DFT results

Formula	Space group	Method	Correlation-induced mass enhancement calculated with DMFT	Sommerfeld coefficient γ per formula unit from DMFT [mJ/(mol K²)]	DMFT instantaneous local magnetic moment [μB]	Local magnetic moment at long times in dynamical mean-field theory [μB]	Eg (DMFT, paramagnetic) [eV]
Ti2GeN	P63/mmc	r2SCAN+DMFT at 600 K, paramagnetic	1.16	5.3	1.524	0.09	0.0
GaTi4N3	P63/mmc	r2SCAN+DMFT at 600 K, paramagnetic	1.17	4.5	1.507	0.09	0.0
LaNiIrO6	P312	PBEsol+DMFT at 600 K, paramagnetic	1.08	37.1	1.25	0.30	0.0
Ti6ON5	C2/m	r2SCAN+DMFT at 600 K, paramagnetic	1.22	15.4	1.436	0.11	0.0